compound, space group, theory, unit-cell volume (Z = 2) [Å³]
Cd3Pb5Sn2Se4Te6, C2, r²SCAN, 1218